{"formula": "KCdAs", "sg": "#129", "xc": "r²SCAN+rVV10", "electron density of states mass [m_e]": 0.11, "effective density of conduction states at 300 K [per cm³]": 9.2e+17, "distance to the next conduction band [eV]": 0.26, "hole mass [m_e]": 0.51, "hole density of states mass [m_e]": 2.9, "effective density of valence states at 300 K [per cm³]": 1.2e+20}
{"formula": "MgTi2VO6", "sg": "#146", "xc": "r²SCAN+U", "electron density of states mass [m_e]": 9.3, "effective density of conduction states at 300 K [per cm³]": 7.1e+20, "distance to the next conduction band of its spin [eV]": 0.00, "hole mass [m_e]": 12, "hole density of states mass [m_e]": 15, "effective density of valence states at 300 K [per cm³]": 1.5e+21}
{"formula": "MgZn4Se5", "sg": "#156", "xc": "r2SCAN meta-GGA", "electron density of states mass [m_e]": 0.15, "effective density of conduction states at 300 K [per cm³]": 1.4e+18, "distance to the next conduction band [eV]": 0.26, "hole mass [m_e]": 1.2, "hole density of states mass [m_e]": 1.6, "effective density of valence states at 300 K [per cm³]": 5.2e+19}
{"formula": "BaLa7Mg5Nb3O24", "sg": "#1", "xc": "r2SCAN meta-GGA", "electron density of states mass [m_e]": 10, "effective density of conduction states at 300 K [per cm³]": 7.9e+20, "distance to the next conduction band [eV]": 0.02, "hole mass [m_e]": 2.8, "hole density of states mass [m_e]": 5.3, "effective density of valence states at 300 K [per cm³]": 3e+20}